First-principles data

We ran HSE06 on LuInS3 in P63mc and found that its computed smallest direct gap is 2.09 eV.
We ran r²SCAN on LaMnO6Ru in P312 and found that its computed smallest direct gap is 1.41 eV.
We ran r2SCAN+U on FeKMnO4 in P21/m and found that its computed smallest direct gap is 2.27 eV.
We ran HSE06 on InGaS2 in R3m and found that its computed smallest direct gap is 2.05 eV.
When K2P2Pd in Cmcm is calculated with HSE06, the computed smallest direct gap is 1.88 eV.
We ran HSE06 on BaBr6LaTl in P-6 and found that its computed smallest direct gap is 4.65 eV.
When BaLa2GeF4 in R-3m is calculated with HSE06, the computed smallest direct gap is 1.18 eV.
When potassium metatitanate in Cmcm is calculated with HSE06, the computed smallest direct gap is 5.28 eV, the mass density is 3.02 g cm⁻³ and the energy above the convex hull of competing phases is -33 meV atom⁻¹. As measured, K2TiO3 (Cmcm) has a density of 3.1 g/cm³.
When F9Lu2Rb2Tl in P-3m1 is calculated with HSE06, the computed smallest direct gap is 6.70 eV, the mass density is 5.29 g cm⁻³ and the energy above the convex hull of competing phases is 85 meV atom⁻¹.
We ran HSE06 on Ca2O6Rb2Te in C2/m and found that its computed smallest direct gap is 4.64 eV.
We ran HSE06 on K3AuSn4 in Pmmn and found that its computed smallest direct gap is 0.89 eV.
We ran HSE06 on Zn(OH)2·H2O in Pc and found that its computed smallest direct gap is 4.84 eV.